Calculated properties

According to r2SCAN+rVV10, rhombohedral LaCl (lanthanum monochloride) (R-3m, rhombohedral) has an enthalpy of formation of -1.82 eV/atom.

At the SevenNet-l3i5 (machine-learned potential) level, trigonal TaNbC (P3m1, trigonal) shows an enthalpy of formation of -0.58 eV/atom.